Simulation summary

Task: estimate the mBEEF result for monoclinic Cu3In2FeS6 (C2) (remark: not the ground state; doubtful: it includes the strain energy of another functional's geometry).
Answer: mixing enthalpy with respect to P-4m2 CuInS2 and P-4m2 CuFeS2 -70.11 meV/atom